DFT results

La2 Ni1 O6 V1 (space group R-3)
functional: PBEsol
remark: not the ground state
cell volume (hexagonal axes): 345.2 Å³
number of atoms in the cell: 30

BaSr2MgSb2O (space group I4mm)
functional: r2SCAN
conventional cell volume (Z = 2): 424.9 Å³

Hf3 O8 Sn1 (space group P-1)
functional: MACE-MPA-0 (machine-learned potential)
cell volume: 340.8 Å³
number of formula units Z: 2

Cl2 F3 Li1 Mo1 O1 (space group P-1)
functional: rev-vdW-DF2
volume of the conventional unit cell: 282.9 Å³
number of formula units Z: 2
volume per atom: 17.68 Å³

LiBeSb (space group F-43m)
functional: r2SCAN
cell volume (12 atoms): 219.1 Å³

C5H11Cl2O3V (space group P-1)
functional: r2SCAN+rVV10
unit cell volume: 443.5 Å³
number of atoms in the cell: 44
volume per atom: 10.08 Å³

I1 Na1 O8 Te2 (space group C2/c)
functional: r2SCAN
conventional cell volume (Z = 4): 649.4 Å³

Cl1 H1 Hg1 S2 Zn1 (space group P2_1/m)
functional: HSE06+D3
conventional cell volume: 249.1 Å³
number of formula units Z: 2

L12 TaRh3
functional: PET-OMAD-S (machine-learned potential)
volume of the conventional unit cell (Z = 1): 56.77 Å³

β-Nb2N (space group P-31m)
functional: LDA
volume of the conventional unit cell (Z = 3): 116.7 Å³
volume per atom: 12.97 Å³

Br2 Cl2 K1 Rb1 Tl2 (space group P2/m)
functional: PBEsol
unit cell volume (8 atoms): 277.0 Å³

WMo2Pt (space group P42/mmc)
functional: r2SCAN
unit cell volume (Z = 2): 124.4 Å³

Pb2ZrTiO6 (space group P4/mmm)
functional: r2SCAN
unit cell volume (10 atoms): 133.0 Å³

Ag1 Hf2 Pd1 (space group Fm-3m)
functional: r2SCAN
unit-cell volume: 298.9 Å³
number of formula units Z: 4
volume per atom: 18.68 Å³

Pt3 S6 Se4 Ta2 (space group P3m1)
functional: r2SCAN+D3(BJ)
volume of the unit cell: 304.8 Å³
number of formula units Z: 1
volume per atom: 20.32 Å³

sulvanite-type Cu3TaSe4
functional: PBEsol
volume of the conventional unit cell: 175.1 Å³
number of atoms in the cell: 8
volume per atom: 21.89 Å³

Al3 Ga3 In1 Sb7 (space group R3m)
functional: PBEsol
unit cell volume (hexagonal axes): 1246 Å³
number of formula units Z: 3

LiThIrSn (space group F-43m)
functional: r2SCAN
unit-cell volume: 348.2 Å³
number of atoms in the cell: 16
volume per atom: 21.76 Å³

Cu1 Ge1 La3 S7 (space group P6_3)
functional: r2SCAN
cell volume (Z = 2): 550.6 Å³

Ag2 Se1 (space group Pnma)
functional: r2SCAN
unit cell volume (12 atoms): 244.8 Å³
volume per atom: 20.40 Å³

Cd3 S1 Te3 Zn1 (space group P3m1)
functional: LDA
volume of the unit cell: 235.3 Å³
number of formula units Z: 1

S5 Sc2 Sn2 (space group P-3m1)
functional: r2SCAN+rVV10
volume of the unit cell: 204.3 Å³
number of formula units Z: 1

Al1 As2 Ga2 P1 (space group P3m1)
functional: GFN1-xTB (tight binding)
unit-cell volume (6 atoms): 136.4 Å³

C2H7N3O2 (space group P-1)
functional: r2SCAN+D3(BJ)
unit cell volume: 214.1 Å³
number of formula units Z: 2

As4 Li7 V1 (space group C2/c)
functional: r2SCAN+rVV10
unit-cell volume: 846.7 Å³
number of formula units Z: 4
volume per atom: 17.64 Å³

Mg1 Sc3 (space group Imm2)
functional: MACE-MPA-0 (machine-learned potential)
cell volume V (8 atoms): 193.3 Å³
volume per atom: 24.16 Å³

D022 VAl3
functional: r2SCAN
volume of the unit cell (Z = 2): 115.5 Å³
volume per atom: 14.44 Å³

C15 ZrFe2 (space group Fd-3m)
functional: MS2
unit cell volume (24 atoms): 339.8 Å³
volume per atom: 14.16 Å³

Cu2 Ru1 V1 (space group P4/mmm)
functional: PBEsol
conventional cell volume: 48.76 Å³
number of atoms in the cell: 4

C1 N4 Ta4 Ti1 (space group P3m1)
functional: r2SCAN
unit-cell volume: 107.5 Å³
number of atoms in the cell: 10

Pt8Ge (space group P-31m)
functional: r2SCAN
unit-cell volume (Z = 1): 137.2 Å³

CdAl2SeTe3 (space group P1)
functional: LDA
cell volume: 205.7 Å³
number of formula units Z: 1
volume per atom: 29.38 Å³